Simulation summary

double perovskite PtZnLa₂O₆
functional: r²SCAN
fixed-lattice dE_VBM/dT at room temperature: 0.21 meV/K
fixed-lattice zero-point renormalisation of the valence band edge: 157 meV
valence band edge shift at room temperature (fixed lattice): 188 meV

beta-Y₂Si₂O₇ (space group C2/m)
functional: r²SCAN
fixed-lattice dE_VBM/dT at room temperature: 0.66 meV/K
fixed-lattice zero-point renormalisation of the valence band edge: 425 meV
valence band edge shift at room temperature (fixed lattice): 530 meV

AgCuCdSiSe4 (space group I-4)
functional: r²SCAN
conduction band edge slope dE_c/dT at room temperature with fixed lattice parameters: -0.04 meV/K
zero-point renormalization of the conduction band minimum at fixed lattice parameters: -18 meV
CB edge energy shift ΔEc at room temperature excluding lattice expansion: -23 meV

ZnCaSrAs₂ (space group Cmc2₁)
functional: r²SCAN
conduction band edge slope dE_c/dT at room temperature with fixed lattice parameters: -0.12 meV/K
zero-point renormalization of the conduction band minimum at fixed lattice parameters: -28 meV
CB edge energy shift ΔEc at room temperature excluding lattice expansion: -53 meV

NbLi₇O₆ (space group R3)
functional: r²SCAN
fixed-lattice dE_VBM/dT at room temperature: 0.44 meV/K
fixed-lattice zero-point renormalisation of the valence band edge: 369 meV
valence band edge shift at room temperature (fixed lattice): 435 meV

MgCd7Te8 (space group F-43m)
functional: r²SCAN
conduction band edge slope dE_c/dT at room temperature with fixed lattice parameters: -0.14 meV/K
zero-point renormalization of the conduction band minimum at fixed lattice parameters: -18 meV
CB edge energy shift ΔEc at room temperature excluding lattice expansion: -55 meV

beta-NaFeO2-type InLiS₂
functional: r²SCAN
fixed-lattice dE_VBM/dT at room temperature: 0.36 meV/K
fixed-lattice zero-point renormalisation of the valence band edge: 91 meV
valence band edge shift at room temperature (fixed lattice): 166 meV